DFT results

Calculations on Fr2MnI4 in P2_1/m, no. 11 with r2SCAN+U+rVV10 yield a largest spin magnetic moment in an atom-centered sphere of 4.49 Bohr magnetons.
Calculations on Hf2Ti4In3 in C2/m with DFT (r2SCAN) yield a largest spin magnetic moment in an atom-centered sphere of 1.06 Bohr magnetons.
Calculations on MnNiGa2 in P4/mmm, no. 123 with DFT (r2SCAN) yield a largest spin magnetic moment in an atom-centered sphere of 3.18 Bohr magnetons.
With r2SCAN+rVV10, we obtain for Rb3Pb2NpS6 in C2/m, no. 12 a largest spin magnetic moment in an atom-centered sphere of 2.42 Bohr magnetons.
Calculations on Na5MnZr2F15 in Cmcm, no. 63 with r2SCAN+U yield a largest spin magnetic moment in an atom-centered sphere of 4.20 Bohr magnetons, an avg. spin splitting (VBM − 1 eV to VBM) of 0.001 eV, a mean spin-splitting energy over the first 1 eV of the unoccupied bands of 0.004 eV and an energy by which the best altermagnetic configuration is favored over the best non-altermagnetic one of 0.0 meV per magnetic atom.
Calculations on AgMn5Br12 in C2/m with r2SCAN+U+rVV10 yield a largest spin magnetic moment in an atom-centered sphere of 4.55 Bohr magnetons.
Calculations on MoSiP3O11 in R-3c, no. 167 with r2SCAN+U yield a largest spin magnetic moment in an atom-centered sphere of 1.79 Bohr magnetons and an energy by which the best altermagnetic configuration is favored over the best non-altermagnetic one of -0.8 meV per magnetic atom.
Calculations on K2Ag2UTe4 in C2/m, no. 12 with r2SCAN+rVV10 yield a largest spin magnetic moment in an atom-centered sphere of 2.26 Bohr magnetons.
With DFT (r2SCAN), we obtain for BiRuO4 in Pc, no. 7 a largest spin magnetic moment in an atom-centered sphere of 1.20 Bohr magnetons and an energy by which the best altermagnetic configuration is favored over the best non-altermagnetic one of -26 meV per magnetic atom.
Calculations on Gd3TaO7 in Pnma, no. 62 with DFT (r2SCAN) yield a largest spin magnetic moment in an atom-centered sphere of 6.88 Bohr magnetons, an avg. spin splitting (VBM − 1 eV to VBM) of 0.011 eV, a mean spin-splitting energy over the first 1 eV of the unoccupied bands of 0.005 eV and an energy by which the best altermagnetic configuration is favored over the best non-altermagnetic one of -0.2 meV per magnetic atom.
With r2SCAN+rVV10, we obtain for Cs2OsI2Cl4 in I4/mmm, no. 139 a largest spin magnetic moment in an atom-centered sphere of 1.20 Bohr magnetons.
Calculations on Na3ReF8 in I4/mmm, no. 139 with DFT (r2SCAN) yield a largest spin magnetic moment in an atom-centered sphere of 1.09 Bohr magnetons.
Calculations on monoclinic trirutile CrTa2O6 with r2SCAN+U yield a largest spin magnetic moment in an atom-centered sphere of 3.07 Bohr magnetons, an avg. spin splitting (VBM − 1 eV to VBM) of 0.024 eV, a mean spin-splitting energy over the first 1 eV of the unoccupied bands of 0.051 eV and an energy by which the best altermagnetic configuration is favored over the best non-altermagnetic one of 1.2 meV per magnetic atom.
Calculations on FeN2F2 in C2/m with r2SCAN+rVV10 yield a largest spin magnetic moment in an atom-centered sphere of 3.44 Bohr magnetons.
Calculations on Sr2EuAsCl3 in P4/mmm with r2SCAN+rVV10 yield a largest spin magnetic moment in an atom-centered sphere of 6.88 Bohr magnetons.
Calculations on MnSn2S3 in Pnma with r2SCAN+rVV10 yield a largest spin magnetic moment in an atom-centered sphere of 4.07 Bohr magnetons and an energy by which the best altermagnetic configuration is favored over the best non-altermagnetic one of -61 meV per magnetic atom.
With r2SCAN+U+rVV10, we obtain for CrSn2F6 in P-1 a largest spin magnetic moment in an atom-centered sphere of 3.01 Bohr magnetons.
With r2SCAN+U, we obtain for BaCu2V2O8 in P-1, no. 2 a largest spin magnetic moment in an atom-centered sphere of 0.70 Bohr magnetons.
Calculations on MnCo6In5 in Cmmm with DFT (r2SCAN) yield a largest spin magnetic moment in an atom-centered sphere of 3.73 Bohr magnetons.
Calculations on CuMnP2S6 in C2, no. 5 with r2SCAN+rVV10 yield a largest spin magnetic moment in an atom-centered sphere of 4.17 Bohr magnetons.
With DFT (r2SCAN), we obtain for ZrTi2AuN in P4/mmm, no. 123 a largest spin magnetic moment in an atom-centered sphere of 0.38 Bohr magnetons and an energy by which the best altermagnetic configuration is favored over the best non-altermagnetic one of -39 meV per magnetic atom.
With DFT (r2SCAN), we obtain for V5Ru6Sb in C2/m, no. 12 a largest spin magnetic moment in an atom-centered sphere of 0.76 Bohr magnetons.
With DFT (r2SCAN), we obtain for Cs2AuF4 in P4/mmm a largest spin magnetic moment in an atom-centered sphere of 0.55 Bohr magnetons.
With r2SCAN+U, we obtain for NiFe3Cr2(PO4)6 in P1, no. 1 a largest spin magnetic moment in an atom-centered sphere of 3.96 Bohr magnetons.
Calculations on NaF2 in Immm with DFT (r2SCAN) yield a largest spin magnetic moment in an atom-centered sphere of 0.43 Bohr magnetons.